First-principles data

MoCr2Sr3O9 in P-3m1 by r²SCAN+U → V_zz(Cr) -0.008 ×10²¹ V/m², (V_xx − V_yy)/V_zz at the Cr site 0.00, magnitude of e²qQ/h at the Cr site 0.029 MHz, highest-frequency Cr NQR line 0.015 MHz, V_zz(Mo) 0.014 ×10²¹ V/m², (V_xx − V_yy)/V_zz at the Mo site 0.00
Ba2ScAlSe5 in Cmc21 by r²SCAN+rVV10 → V_zz(Sc) 1.23 ×10²¹ V/m², (V_xx − V_yy)/V_zz at the Sc site 0.68, magnitude of e²qQ/h at the Sc site 6.56 MHz, highest-frequency Sc NQR line 1.34 MHz, V_zz(Al) -1.38 ×10²¹ V/m², (V_xx − V_yy)/V_zz at the Al site 0.63
C16H12F3N3O3S in P-1 by r²SCAN+rVV10 → V_zz(S) 3.23 ×10²¹ V/m², (V_xx − V_yy)/V_zz at the S site 0.16, magnitude of e²qQ/h at the S site 5.42 MHz, highest-frequency S NQR line 2.72 MHz
ordered SrMg0.5Zn0.5Ag in Ibam by r2SCAN → V_zz(Sr) 1.47 ×10²¹ V/m², (V_xx − V_yy)/V_zz at the Sr site 0.30, magnitude of e²qQ/h at the Sr site 10.8 MHz, highest-frequency Sr NQR line 1.79 MHz, V_zz(Mg) -0.36 ×10²¹ V/m², (V_xx − V_yy)/V_zz at the Mg site 0.73
Sr6Ge2N in P21/c by r2SCAN → V_zz(Ge) 3.50 ×10²¹ V/m², (V_xx − V_yy)/V_zz at the Ge site 0.86, magnitude of e²qQ/h at the Ge site 16.6 MHz, highest-frequency Ge NQR line 2.59 MHz, V_zz(N) -0.82 ×10²¹ V/m², (V_xx − V_yy)/V_zz at the N site 0.70
Zn2Ni3Mg in P4/mmm by r2SCAN → V_zz(Mg) -0.55 ×10²¹ V/m², (V_xx − V_yy)/V_zz at the Mg site 0.00, magnitude of e²qQ/h at the Mg site 2.66 MHz, highest-frequency Mg NQR line 0.797 MHz, V_zz(Zn) -0.93 ×10²¹ V/m², (V_xx − V_yy)/V_zz at the Zn site 0.00
PtC10N2H8Cl2F2 in P-1 by r²SCAN+rVV10 → V_zz(N) -3.76 ×10²¹ V/m², (V_xx − V_yy)/V_zz at the N site 0.07, magnitude of e²qQ/h at the N site 1.86 MHz, highest-frequency N NQR line 1.43 MHz, V_zz(Cl) 20.9 ×10²¹ V/m², (V_xx − V_yy)/V_zz at the Cl site 0.12
GaInZnTeS3 in P1 by r²SCAN+rVV10 → V_zz(Te) -29.1 ×10²¹ V/m², (V_xx − V_yy)/V_zz at the Te site 0.46
PtNiSr2O6 in P21/c by r²SCAN+U → V_zz(Sr) -3.70 ×10²¹ V/m², (V_xx − V_yy)/V_zz at the Sr site 0.99, magnitude of e²qQ/h at the Sr site 27.3 MHz, highest-frequency Sr NQR line 4.17 MHz, V_zz(Ni) 0.10 ×10²¹ V/m², (V_xx − V_yy)/V_zz at the Ni site 0.78
Sc2LaGe4 in Immm by r2SCAN → V_zz(La) 3.89 ×10²¹ V/m², (V_xx − V_yy)/V_zz at the La site 0.93, magnitude of e²qQ/h at the La site 19.4 MHz, highest-frequency La NQR line 3.77 MHz, V_zz(Sc) -0.09 ×10²¹ V/m², (V_xx − V_yy)/V_zz at the Sc site 0.10
Pb2BaCs3Br9 in P-3m1 by r²SCAN+rVV10 → V_zz(Ba) -6.74 ×10²¹ V/m², (V_xx − V_yy)/V_zz at the Ba site 0.00, magnitude of e²qQ/h at the Ba site 38.5 MHz, highest-frequency Ba NQR line 19.2 MHz, V_zz(Pb) 0.25 ×10²¹ V/m², (V_xx − V_yy)/V_zz at the Pb site 0.00
Ni2BaS3 in P41212 by r2SCAN → V_zz(Ba) 3.04 ×10²¹ V/m², (V_xx − V_yy)/V_zz at the Ba site 0.41, magnitude of e²qQ/h at the Ba site 17.4 MHz, highest-frequency Ba NQR line 8.92 MHz, V_zz(Ni) -9.89 ×10²¹ V/m², (V_xx − V_yy)/V_zz at the Ni site 0.69
BaSi4O9 in P321 by r2SCAN → V_zz(Ba) 17.6 ×10²¹ V/m², (V_xx − V_yy)/V_zz at the Ba site 0.50, magnitude of e²qQ/h at the Ba site 100 MHz, highest-frequency Ba NQR line 52.3 MHz
Ag7FeF12 in R-3 by r²SCAN+U → V_zz(Fe) 1.76 ×10²¹ V/m², (V_xx − V_yy)/V_zz at the Fe site 0.00
Au8Ta in I4/mmm by r2SCAN → V_zz(Ta) -18.4 ×10²¹ V/m², (V_xx − V_yy)/V_zz at the Ta site 0.00, magnitude of e²qQ/h at the Ta site 1409 MHz, highest-frequency Ta NQR line 302 MHz
Y3AsTe3 in P63/m by r²SCAN+rVV10 → V_zz(Te) -8.69 ×10²¹ V/m², (V_xx − V_yy)/V_zz at the Te site 0.33
GaPdAgO4 in Imma by r2SCAN → V_zz(Ag) -2.92 ×10²¹ V/m², (V_xx − V_yy)/V_zz at the Ag site 0.15, V_zz(Ga) -5.38 ×10²¹ V/m², (V_xx − V_yy)/V_zz at the Ga site 0.70, magnitude of e²qQ/h at the Ga site 22.3 MHz, highest-frequency Ga NQR line 12.0 MHz
AgSbF6 (silver(I) hexafluoroantimonate) in Ia-3 by r2SCAN → V_zz(Ag) 6.14 ×10²¹ V/m², (V_xx − V_yy)/V_zz at the Ag site 0.00, V_zz(Sb) -0.64 ×10²¹ V/m², (V_xx − V_yy)/V_zz at the Sb site 0.00, magnitude of e²qQ/h at the Sb site 8.35 MHz, highest-frequency Sb NQR line 2.51 MHz
RhMgCa2Sr in P4/mmm by r2SCAN → V_zz(Sr) -0.64 ×10²¹ V/m², (V_xx − V_yy)/V_zz at the Sr site 0.00, magnitude of e²qQ/h at the Sr site 4.75 MHz, highest-frequency Sr NQR line 0.792 MHz, V_zz(Ca) -4.21 ×10²¹ V/m², (V_xx − V_yy)/V_zz at the Ca site 0.14
RhZnY2O6 in P21/c by r2SCAN → V_zz(Rh) -16.9 ×10²¹ V/m², (V_xx − V_yy)/V_zz at the Rh site 0.17
ordered Y3PSe0.5S1.5 in C2/m by r2SCAN → V_zz(P) 0.46 ×10²¹ V/m², (V_xx − V_yy)/V_zz at the P site 0.48, V_zz(Se) 1.15 ×10²¹ V/m², (V_xx − V_yy)/V_zz at the Se site 0.07
KHg2SO3Cl3 in Cmc21 by r²SCAN+rVV10 → V_zz(K) -2.20 ×10²¹ V/m², (V_xx − V_yy)/V_zz at the K site 0.40, magnitude of e²qQ/h at the K site 3.21 MHz, highest-frequency K NQR line 1.64 MHz, V_zz(S) -2.06 ×10²¹ V/m², (V_xx − V_yy)/V_zz at the S site 0.72
Sc2Ca in P4/nmm by r2SCAN → V_zz(Ca) -1.40 ×10²¹ V/m², (V_xx − V_yy)/V_zz at the Ca site 0.00, magnitude of e²qQ/h at the Ca site 1.38 MHz, highest-frequency Ca NQR line 0.296 MHz
Ga4AgPt3Y2 in P-4m2 by r2SCAN → V_zz(Y) 5.25 ×10²¹ V/m², (V_xx − V_yy)/V_zz at the Y site 0.13, V_zz(Ag) 5.06 ×10²¹ V/m², (V_xx − V_yy)/V_zz at the Ag site 0.00